Computed values

* Ga$_{3}$Ni$_{4}$Hf (#123): TM unit cell volume (Z = 1) 101.8 Å³, volume per atom 12.73 Å³
* GaInS$_{2}$ (#156): PBE+D3(BJ) unit-cell volume 189.7 Å³, number of formula units Z 2